Calculated properties

Within DFT-r2SCAN, Sc₂YN₃ (Cmcm) is found to have a volume of the unit cell (24 atoms) of 351.3 Å³ and a volume per atom of 14.64 Å³.